Calculated properties

Within r2SCAN, trigonal ordered Hf0.75Zr0.25V2 (No. 156) is found to have a worst-axis ρ0λ of 18.5 ×10⁻¹⁶ Ω m² and a transport spin polarization of 23 %.